Crystal	Space group	Theory	Result
tetragonal CuGaI4	I-4, tetragonal	HSE06 hybrid DFT	cell volume (12 atoms) 484.3 Å³
rhombohedral copper(I) vanadate (Cu3VO4)	R3c, rhombohedral	r²SCAN+U	cell volume (hexagonal axes) 600.0 Å³; number of formula units Z 6
monoclinic RbAlSb2	Cc, monoclinic	r²SCAN+rVV10	cell volume 1131 Å³; number of formula units Z 8
cubic LiMgRhSn	F-43m, cubic	DFT-LDA	cell volume (16 atoms) 248.1 Å³; volume per atom 15.51 Å³
DyOCl	R-3m	r2SCAN meta-GGA	cell volume (hexagonal axes) 357.3 Å³; number of atoms in the cell 18
orthorhombic Ta3Ru8Al7	Cmmm, orthorhombic	r2SCAN meta-GGA	cell volume (36 atoms) 513.7 Å³
W11Mo5	Pm	r2SCAN meta-GGA	cell volume (16 atoms) 253.3 Å³
monoclinic LiInSn2Se6	Cc, monoclinic	HSEsol	cell volume 1210 Å³; number of atoms in the cell 40; volume per atom 30.26 Å³